{"formula": "LuBiO4", "sg": "I41/a", "xc": "MACE-MPA-0 (machine-learned potential)", "unit cell volume (24 atoms) [Å³]": 311.4, "volume per atom [Å³]": 12.97}
{"formula": "K2PtCl6-type Rb2HfCl6", "xc": "DFT (r2SCAN)", "unit cell volume [Å³]": 1059, "number of atoms in the cell": 36}
{"formula": "HfSi3C2Ge2", "sg": "P3m1", "xc": "DFT (PBE)", "unit cell volume [Å³]": 120.3, "number of atoms in the cell": 8}
{"formula": "Zr3TaN4", "sg": "Pmm2", "xc": "vdW-DF-C09", "unit cell volume (8 atoms) [Å³]": 92.14}
{"formula": "InBNAs", "sg": "R3m, rhombohedral", "xc": "PET-OMat-S (machine-learned potential)", "unit cell volume (hexagonal axes) [Å³]": 183.1, "number of formula units Z": 3, "volume per atom [Å³]": 15.26}
{"formula": "Nb5Ru6Pt", "sg": "Immm", "xc": "DFT (r2SCAN)", "unit cell volume [Å³]": 374.0, "number of atoms in the cell": 24, "volume per atom [Å³]": 15.58}
{"formula": "BaCuAg intermetallic", "sg": "P-6m2, hexagonal", "xc": "DFT (r2SCAN)", "unit cell volume [Å³]": 81.84, "number of formula units Z": 1}
{"formula": "ThCr2Si2-type BaRh2As2", "sg": "I4/mmm, tetragonal", "xc": "DFT (r2SCAN)", "unit cell volume [Å³]": 214.1, "number of atoms in the cell": 10}
{"formula": "zinc tin nitride (ZnSnN2)", "sg": "R3m, rhombohedral", "xc": "PBE+D3(BJ)", "unit cell volume (hexagonal axes) [Å³]": 167.4, "number of formula units Z": 3}
{"formula": "hafnium titanium nickel antimonide (Hf2Ti4NiSb)", "sg": "Pm, monoclinic", "xc": "CHGNet 0.3.0 (machine-learned potential)", "unit cell volume [Å³]": 144.5, "number of atoms in the cell": 8}
{"formula": "lithium nickel cobalt oxide (LiNiCoO4)", "sg": "P4_122, tetragonal", "xc": "r²SCAN+U", "unit cell volume (Z = 4) [Å³]": 250.9}
{"formula": "EuSn3", "sg": "Pm-3m", "xc": "DFT (r2SCAN)", "unit cell volume (4 atoms) [Å³]": 107.6}
{"formula": "KSb", "sg": "P21/c", "xc": "PBE0", "unit cell volume [Å³]": 619.8, "number of atoms in the cell": 16}
{"formula": "SiO2", "sg": "C2, monoclinic", "xc": "non-SCC DFTB (tight binding)", "unit cell volume [Å³]": 388.9, "number of atoms in the cell": 24}
{"formula": "C1b MgAgAs", "xc": "DFT (r2SCAN)", "unit cell volume (Z = 4) [Å³]": 248.2}
{"formula": "strontium lanthanum chromium arsenide (SrLaCr2As4)", "sg": "P2_1/m, monoclinic", "xc": "DFT (PBE)", "unit cell volume (Z = 2) [Å³]": 353.1, "volume per atom [Å³]": 22.07}
{"formula": "SrSnSeS", "sg": "Pmm2, orthorhombic", "xc": "r²SCAN+rVV10", "unit cell volume (Z = 1) [Å³]": 112.2, "volume per atom [Å³]": 28.04}
{"formula": "aluminum indium gallium nitride (AlIn2GaN4)", "sg": "Pm, monoclinic", "xc": "DFT-LDA", "unit cell volume [Å³]": 103.4, "number of atoms in the cell": 8}
{"formula": "cerium aluminum germanide (CeAlGe)", "sg": "I4_1md, tetragonal", "xc": "SevenNet-l3i5 (machine-learned potential)", "unit cell volume [Å³]": 268.2, "number of atoms in the cell": 12}
{"formula": "YZnGa2 intermetallic", "sg": "P4/mmm, tetragonal", "xc": "WC", "unit cell volume [Å³]": 73.32, "number of formula units Z": 1}
{"formula": "Ga3AlP3Sb", "sg": "Amm2", "xc": "PET-OMAD-S (machine-learned potential)", "unit cell volume [Å³]": 354.7, "number of formula units Z": 2, "volume per atom [Å³]": 22.17}
{"formula": "strontium magnesium fluoride (SrMgF4)", "sg": "P2_1, monoclinic", "xc": "vdW-DF-cx", "unit cell volume [Å³]": 964.1, "number of formula units Z": 12}
{"formula": "Tl3InSn3O12", "sg": "P-1", "xc": "HSEsol", "unit cell volume [Å³]": 470.8, "number of atoms in the cell": 38}
{"formula": "Ti2Ni2Cu3 intermetallic", "sg": "C2/m, monoclinic", "xc": "DFT (r2SCAN)", "unit cell volume (Z = 2) [Å³]": 173.5, "volume per atom [Å³]": 12.39}
{"formula": "hafnium zirconium titanium nitride (HfZr2TiN4)", "sg": "P-6m2, hexagonal", "xc": "DFT (PBEsol)", "unit cell volume [Å³]": 88.73, "number of formula units Z": 1, "volume per atom [Å³]": 11.09}
{"formula": "cobalt iron selenide (CoFe2Se4)", "sg": "Pban, orthorhombic", "xc": "DFT (r2SCAN)", "unit cell volume (14 atoms) [Å³]": 342.9}
{"formula": "stannite Cu2ZnGeTe4", "xc": "PBE+D3(BJ)", "unit cell volume [Å³]": 427.8, "number of atoms in the cell": 16}
{"formula": "α-CuInSe2", "xc": "PET-OMAD-S (machine-learned potential)", "unit cell volume [Å³]": 385.4, "number of atoms in the cell": 16}
{"formula": "copper phosphide (Cu3P)", "sg": "P6_3/mmc, hexagonal", "xc": "PET-OMAD-S (machine-learned potential)", "unit cell volume (8 atoms) [Å³]": 97.96}
{"formula": "CaMgF4", "sg": "P4/mmm", "xc": "DFT (PBEsol)", "unit cell volume [Å³]": 70.07, "number of atoms in the cell": 6}
{"formula": "In4Sb3As", "sg": "P-43m", "xc": "HSE06+D3", "unit cell volume [Å³]": 254.5, "number of formula units Z": 1, "volume per atom [Å³]": 31.81}
{"formula": "SrTl", "sg": "Pm-3m", "xc": "PET-OMAD-S (machine-learned potential)", "unit cell volume [Å³]": 65.34, "number of atoms in the cell": 2}